First-principles data

| formula | space group | system | experiment | method | remark | result |
|---|---|---|---|---|---|---|
| SrBe(OH)4 | No. 142 | - | - | r²SCAN | - | position of the strongest Raman peak 3803 1/cm; integrated intensity of the strongest Raman line as a percentage of the total 38; absolute Raman efficiency of the dominant peak 70 ×10⁻⁹ per cm per sr; total Raman scattering efficiency 180 ×10⁻⁹ per cm per sr; average electronic contribution to the dielectric constant 2.48 |
| zirconium aluminum carbide (Zr3AlC) | No. 221 | - | - | PET-OMat-S (machine-learned potential) | - | frequency of the lowest Γ-point optical mode (negative values denote imaginary frequencies) 170.0 1/cm |
| Ti-Al-Ru compound TiAlRu | No. 51 | - | - | r²SCAN | - | ΔEf -0.51 eV per atom |
| Cu-Au compound CuAu3 | No. 139 | - | - | r²SCAN | - | Cu 3d orbital occupancy per atom 9.8; mean energy of the filled copper 3d states measured from the Fermi level -2.33 eV; Au 5d orbital occupancy per atom 9.8; mean energy of the filled gold 5d states measured from the Fermi level -4.57 eV |
| cadmium telluride | - | native tellurium interstitial (Te_i) | - | HSE06 | - | trap level Et − Ev (2+/1+) 0.10 eV; trap depth Ec − Et (2+/1+) 1.47 eV; trap level Et − Ev (1+/0) 0.37 eV; trap depth Ec − Et (1+/0) 1.20 eV |
| rock-salt lithium chloride | - | - | zone-centre LO phonon = 398 cm⁻¹ (NaCl type, infrared reflectivity oscillator fit) | r2SCAN+D3 | - | highest Γ-point phonon frequency including LO-TO splitting 412 1/cm; longitudinal optical phonon frequency at the Γ point 412 1/cm |
| tungsten molybdenum selenide (WMo2Se6) | No. 156 | - | - | r2SCAN with spin–orbit coupling | The undoped crystal's own electrons and holes change the coefficient by 10 μV/K or more up to 10¹⁸ per cm³ at 900 K, and the second set's often at heavier doping and lower temperature too. Those values hang on the gap, and on giving electrons and holes the same relaxation time. r2SCAN usually makes a gap too narrow. HSE06 gives these bands a gap of 1.30 eV | intrinsic S at T = 600 K (DOS scattering model) 533 μV K⁻¹; intrinsic S at T = 900 K (DOS scattering model) 393 μV K⁻¹ |
| lanthanum yttrium vanadium oxide (LaYV2O8) | No. 82 | - | - | SevenNet-0 (machine-learned potential) | - | V/N 13.0 Å3/atom |
| Ni-Cu-Al compound Ni2Cu3Al3 | No. 189 | - | - | r²SCAN | - | absorptive part of the interband relative permittivity at 0.5 eV 32; absorptive part of the interband relative permittivity at 0.75 eV 20; absorptive part of the interband relative permittivity at 1 eV 25; absorptive part of the interband relative permittivity at 1.25 eV 21; absorptive part of the interband relative permittivity at 1.5 eV 26; absorptive part of the interband relative permittivity at 2 eV 22 |
| Y3Pd5Ag | P63/mcm | - | - | r²SCAN | - | absorptive part of the interband relative permittivity at 0.5 eV 99; absorptive part of the interband relative permittivity at 0.75 eV 47; absorptive part of the interband relative permittivity at 1 eV 22; absorptive part of the interband relative permittivity at 1.25 eV 13; absorptive part of the interband relative permittivity at 1.5 eV 9.8; absorptive part of the interband relative permittivity at 2 eV 8.7 |
| (10-10)-oriented ordered Sn0.5Ge0.5 surface | No. 186 | 11.2 Å thick hydrogen-passivated film | - | HSE06 | - | surface electron affinity χ 3.78 eV |
| (100)-oriented rock-salt scandium nitride surface | No. 225 | - | - | r²SCAN | - | VBM depth below vacuum 3.69 eV |
| Ba8Al10O5(BO3)12 | No. 2 | vacant oxygen site (Vac_O), Wyckoff 2i, at 0.32 0.29 0.09 in direct coordinates | - | r2SCAN with HSE06 band edges | - | number of unpaired spins in charge state +2 0.00; number of unpaired spins in charge state 0 0.00; number of unpaired spins in charge state -1 1 |
| Ca2Pd2Hg | Immm | - | - | r²SCAN | - | reflectivity (450 nm) 42 %; reflectivity (550 nm) 53 %; reflectivity (633 nm) 55 %; reflectivity (650 nm) 55 % |
| C15H9Br2NO3 | No. 2 | - | - | r2SCAN+rVV10 | - | EFG tensor eigenvalue Vzz for N -1.98 ×10²¹ V/m²; nitrogen electric field gradient (EFG) asymmetry parameter 0.51; magnitude of CQ(N) 0.980 MHz; highest nuclear quadrupole resonance frequency of nitrogen 0.860 MHz |
| cesium palladium antimonide (CsPd2Sb) | No. 59 | - | - | r2SCAN+rVV10 | - | net magnetic moment μ 0.00 μ_B/atom |
| CdSc2Se4 | Fd-3m | at 600 K | - | r2SCAN+rVV10 | - | size of cubic forces relative to harmonic forces in per cent for classical thermal motion 29; percentage contribution of four-phonon processes to the scattering of heat-carrying phonons 19; percentage of κ_lat carried by phonon coherences 12 |
| Li-Au-Cd compound Li2AuCd2 | No. 12 | - | - | r²SCAN | - | reflectivity (450 nm) 71 %; reflectivity (550 nm) 82 %; reflectivity (633 nm) 81 %; reflectivity (650 nm) 80 % |
| SrTi(AsO4)2 | No. 12 | - | - | r²SCAN | - | incompressibility 64 GPa |
| α-calcium pentafluoroaluminate | No. 15 | - | - | HSE06 | - | calculated minimum direct energy gap 9.70 eV |
| gadolinium molybdenum nitride (GdMoN3) | No. 15 | - | - | r²SCAN | - | electron m* at 22° relative to [10−1] 1.3 m₀; me*[010] 2.7 m₀; electron m* at 10° relative to [101] 4.2 m₀ |
| Rh-Zn-Al compound Rh2ZnAl | No. 123 | - | - | PBEsol | - | incompressibility 207 GPa |
| magnesium platinum silicide (Mg2Pt3Si2) | No. 160 | - | - | r²SCAN | - | ΔEf -0.68 eV per atom |
| LiAuF4 | C2/c | at 300 K | - | r²SCAN | - | lattice thermal conductivity κL 2.0 W/(m·K); kL (no isotope scattering) 2.0 W/(m·K); lattice thermal conductivity including grain-boundary scattering (100 nm grains) 1.7 W/(m·K); lattice thermal diffusivity 0.76 mm²/s; CV 2.66 MJ/(m³ K); anharmonic phonon line width in % of frequency (heat-capacity-weighted average) 5.1 |
| Sc5RhAg4 | P4/mmm | - | - | r²SCAN | - | ΔEf -0.42 eV per atom |
| K2Co(H2P2O7)2·2H2O | P-1 | - | - | r2SCAN+U | - | Pugh's ratio B/G 1.84; longitudinal sound velocity vL 4.21 km/s; transverse sound velocity 2.36 km/s; Debye-averaged speed of sound 2.63 km/s; Debye temperature 347 K; minimum lattice thermal conductivity κ_min 0.98 W/(m·K) |
| cesium indium sulfide (CsInS2) | No. 15 | - | - | r2SCAN+rVV10 | - | electron effective mass in a direction tilted 4 degrees from the perpendicular to the ab plane 0.40 m₀; effective mass of electrons in the plane perpendicular to that direction 0.30 m₀ |
| HgSbAs | No. 160 | - | - | rev-vdW-DF2 | - | theoretical density 7.42 g/cm³; decomposition energy (negative if stable) 60 meV atom⁻¹; density of states at the Fermi level 0.17 per eV per atom |
| CaScBO4 | No. 11 | - | - | r²SCAN | - | electron DOS mass mde 2.1 m₀; NC (300 K) 7.5e+19 per cm³; energy separation to the next conduction band 1.01 eV; hole eff. mass 1.8 m₀; hole density-of-states effective mass 3.3 m₀; effective DOS Nv (T = 300 K) 1.5e+20 per cm³ |
| BaCu2V2O8 | I-42d | - | - | r²SCAN | - | root mean square atomic displacement (O, ∥ c, 298 K) 0.093 Å; rms displacement of O perpendicular to c at 298 K 0.101 Å |
| CsPuCl14 | C2 | - | - | r2SCAN+rVV10 | - | average QTAIM charge of Cs 0.89 e; average QTAIM charge of Pu 2.28 e; average QTAIM charge of Cl -0.23 e |
| ordered Hg0.25Cd0.75Te | No. 215 | - | - | r2SCAN+rVV10 | - | Hg 5d orbital occupancy per atom 10; mercury 5d band centre (filled states only, valence band top at zero) -6.69 eV; Cd 4d orbital occupancy per atom 10; cadmium 4d band centre (filled states only, valence band top at zero) -8.41 eV; Te 5s orbital occupancy per atom 1.9; tellurium 5s band centre (filled states only, valence band top at zero) -10.94 eV |